Formula  Symmetry  Case  Theory  Result  measured
La$_2$Ni$_4$RhSb$_3$  P$\bar{4}$m2  -  DFT (r2SCAN)  absorptive part ε$_2$ of the interband dielectric function averaged from 800 to 2500 nm 29  -
α-zirconium  P6$_3$/mmc  -  DFT (r2SCAN)  intrinsic resistivity at 300 K 42.0 uOhm cm  resistivity = 41.7 μΩ cm (273 K)
Zr4ZnSn  P4/mcc  -  DFT (r2SCAN)  perceptual lightness L* 77; CIELAB a* -1; b* 5; CIE 1976 a,b chroma 6  -
Na$_2$BiMoF$_8$  P2/m  -  hybrid DFT (HSE06)  max abs(m) in Mo atomic spheres 1.74 Bohr magnetons  -
LiSr$_2$As  R3m  -  r²SCAN+rVV10  E$_{form}$ -0.87 eV atom⁻¹  -
La$_3$Cu$_4$P$_4$O$_2$  I4/mmm  -  DFT (r2SCAN)  rms vibrational amplitude of oxygen in the c direction at 298 K 0.092 angstrom; root-mean-square displacement of oxygen perpendicular to the c axis at 298 K 0.075 angstrom  -
LaZn$_2$AlGe  P4/nmm  (001) surface plane, terminated by half a plane of La over Zn and, on the other side, terminated by half a plane of La over Ge  DFT (r2SCAN)  mean surface energy γ 1.30 J/m²; mean direction-averaged surface stress (tensile positive) 0.9 N/m  -
CaLa2Al9  R-3m  -  DFT (r2SCAN)  absorptive part of the interband relative permittivity at 0.5 eV 121; absorptive part of the interband relative permittivity at 0.75 eV 71; absorptive part of the interband relative permittivity at 1 eV 57; absorptive part of the interband relative permittivity at 1.25 eV 49; absorptive part of the interband relative permittivity at 1.5 eV 46; absorptive part of the interband relative permittivity at 2 eV 29  -
C15 YIr$_2$  Fd$\bar{3}$m  -  DFT (r2SCAN)  phonon cutoff energy 27 meV  -
LaInS$_3$  Pnma  at 300 K  DFT (r2SCAN)  phonon thermal conductivity (κ$_{ph}$) 1.7 W/mK; k$_L$ (no isotope scattering) 1.7 W/mK; lattice thermal conductivity including grain-boundary scattering (100 nm grains) 1.4 W/mK; thermal diffusivity of the lattice 0.99 mm²/s; volumetric specific heat at constant volume 1.74 MJ/(m³ K); anharmonic linewidth/frequency (heat-capacity-weighted, %) 3.3  -
Gd$_3$CuSnS$_7$  P6$_3$  -  r²SCAN and HSE06  static dielectric constant 15.1  -
YAlTeO$_6$  P$\bar{3}$1c  at 300 K  DFT (r2SCAN)  phonon thermal conductivity in the a direction inside one 100 nm grain 7.9 W/mK; κ$_L$ along b in a single 100 nm grain 7.9 W/mK; c-axis lattice thermal conductivity of a single 100 nm grain 6.1 W/mK  -